With PET-MAD-S 1.6 (machine-learned potential), we obtain for InZn2LaGe in Imm2 a unit cell volume of 210.5 Å³ and a number of atoms in the cell of 10.